Calculations on Pb3U2Se8 (C2/m) with r2SCAN+rVV10 yield a magnetic moment per formula unit of 0.00 μB. With DFT-PBEsol, we obtain for MnFe₂Ni (P4/mmm) (remark: doubtful) a magnetic moment per formula unit of 2.80 μB. With DFT (r2SCAN), we obtain for Sc₅O₅N (C2/m) a magnetic moment per formula unit of 0.00 μB. Calculations on Mn₂Cr₆Co (Immm) with DFT (r2SCAN) (remark: doubtful) yield a magnetic moment per formula unit of 0.37 μB. Calculations on ScU₃Re₈ (P3m1) with DFT (LDA) (remark: another spin order may be lower) yield a magnetic moment per formula unit of 0.92 μB. With DFT (r2SCAN), we obtain for AmZnPO (R-3m) a magnetic moment per formula unit of 6.0 μB. Calculations on BaV₂O₅F (P1) with r2SCAN+U (remark: the magnetic order is undecided) yield a magnetic moment per formula unit of 1.00 μB. Calculations on LiAlS₂ (lithium aluminum disulfide) (Pna2₁) with DFT (r2SCAN) yield a magnetic moment per formula unit of 0.00 μB.